{"compound": "Fe8Pt", "space_group": "I4/mmm", "method": "r²SCAN", "net magnetization [μB/atom]": 2.49}
{"compound": "CrTe3Se8", "space_group": "#164", "method": "TM", "net magnetization [μB/atom]": 0.17}